{"formula": "Ce2ZnNiN", "sg": "P4/mmm", "xc": "rMS-RPBEl", "E_f [eV per atom]": -0.32}